Simulation summary

Task: estimate the PBE result for SiGe3C4 (Pm-3m, No. 221).
Answer: conventional cell volume 79.87 Å³, number of formula units Z 1 and volume per atom 9.984 Å³

Task: estimate the MACE-MPA-0 (machine-learned potential) result for LaAuAl3 (I4mm, No. 107).
Answer: cell volume V 209.7 Å³ and number of formula units Z 2

Task: estimate the r2SCAN+U result for RaCr2(P2O7)2 (P-1).
Answer: unit cell volume (21 atoms) 282.9 Å³

Task: estimate the HSE06 result for MgScNO (Pbcm).
Answer: volume of the conventional unit cell 196.9 Å³ and number of atoms in the cell 16

Task: estimate the r2SCAN result for MgZn2-type CaCd2.
Answer: volume of the conventional unit cell (Z = 4) 298.7 Å³

Q: What does PET-OMat-S (machine-learned potential) give for HfZr2N3 (I4/mmm, No. 139)?
A: The unit cell volume (Z = 2) is 143.8 Å³ and the volume per atom is 11.98 Å³.

Task: estimate the PBEsol result for TiVO4 (Pmc21, No. 26).
Answer: cell volume V 191.4 Å³ and number of formula units Z 2

Task: estimate the rev-vdW-DF2 result for Ta3NbAl12 (Im-3m).
Answer: unit cell volume 507.3 Å³ and number of formula units Z 2

Task: estimate the SevenNet-0 (machine-learned potential) result for CaSrTi2O6 (P4mm, No. 99).
Answer: unit cell volume 122.1 Å³, number of formula units Z 1 and volume per atom 12.21 Å³

Task: estimate the GFN1-xTB (tight binding) result for Si2C3 (I-4m2, No. 119).
Answer: cell volume V 200.4 Å³ and number of formula units Z 4

Q: What does r2SCAN+rVV10 give for Tl2Se (thallium(I) selenide) (P63/mmc, No. 194)?
A: The unit cell volume is 195.4 Å³ and the number of atoms in the cell is 6.

Task: estimate the r2SCAN result for RbScGeCl6 (P312, No. 149).
Answer: volume of the unit cell (9 atoms) 283.8 Å³

Task: estimate the r2SCAN result for ScCu8Au3 (P3m1, No. 156).
Answer: unit cell volume 163.2 Å³ and number of formula units Z 1

Task: estimate the r2SCAN+rVV10 result for SrNi2Si2 (I4/mmm, No. 139).
Answer: volume of the conventional unit cell (Z = 2) 165.0 Å³ and volume per atom 16.50 Å³

Task: estimate the r2SCAN result for HfTiS4 (Pmn21, No. 31).
Answer: unit cell volume 265.7 Å³ and number of formula units Z 2

Q: What does r2SCAN give for LaRuPtSi2 (P4/nmm, No. 129)?
A: The cell volume (10 atoms) is 179.0 Å³ and the volume per atom is 17.90 Å³.

Task: estimate the PBE+D3(BJ) result for SbB3N4 (Pmm2).
Answer: cell volume V (Z = 1) 104.9 Å³

Q: What does r2SCAN+U give for Fe5Cr(PO4)6 (P1, No. 1)?
A: The cell volume is 407.5 Å³ and the number of atoms in the cell is 36.

Task: estimate the HSE06 result for MnS (manganese(II) sulfide) (I-4m2, No. 119).
Answer: unit-cell volume 88.70 Å³ and number of formula units Z 2

Q: What does r2SCAN give for CsCd4As3 (P4/mmm, No. 123)?
A: The unit cell volume is 224.8 Å³ and the number of atoms in the cell is 8.

Q: What does LDA give for CuO (C2/m)?
A: The volume of the conventional unit cell is 75.36 Å³ and the number of formula units Z is 4.

Task: estimate the r2SCAN result for PdGaBr6 (P-1, No. 2).
Answer: cell volume V (8 atoms) 210.4 Å³ and volume per atom 26.30 Å³

Task: estimate the HSE06 result for Ag2CdZn3Ga2S8 (P1, No. 1).
Answer: cell volume (16 atoms) 343.6 Å³

Q: What does r2SCAN+rVV10 give for K2NaLiZn2O4 (Cm, No. 8)?
A: The volume of the unit cell is 277.2 Å³ and the number of atoms in the cell is 20.

Task: estimate the PBE result for ScB2N3 (P3m1, No. 156).
Answer: cell volume 101.8 Å³ and number of atoms in the cell 12

Q: What does PET-MAD-S 1.6 (machine-learned potential) give for CsNa2TaS4 (I-42m, No. 121)?
A: The cell volume is 472.8 Å³ and the number of formula units Z is 2.

Task: estimate the r2SCAN result for V8Cr2Co (C2/m).
Answer: conventional cell volume 274.3 Å³, number of atoms in the cell 22 and volume per atom 12.47 Å³

Task: estimate the LDA result for LaCuAu2 (I4/mmm, No. 139).
Answer: conventional cell volume (Z = 2) 161.3 Å³ and volume per atom 20.17 Å³

Task: estimate the PBEsol result for Rb2Cd2H4ClF (I4/mmm, No. 139).
Answer: cell volume 349.4 Å³ and number of atoms in the cell 20

Task: estimate the vdW-DF-cx result for LaIrSi3 (I4mm, No. 107).
Answer: cell volume 180.9 Å³ and number of atoms in the cell 10

Task: estimate the r2SCAN+D3(BJ) result for Ti2Ag (I4/mmm, No. 139).
Answer: cell volume (Z = 2) 100.2 Å³

Q: What does r2SCAN give for LaSeCl (F-43m, No. 216)?
A: The conventional cell volume (Z = 4) is 346.5 Å³.